Computed values

Compound & Symmetry & Functional & Calculated E$_{g}$ [eV] \\
\hline
Ni$_{2}$La$_{2}$LiN$_{3}$ & Immm & r2SCAN & 0.0 \\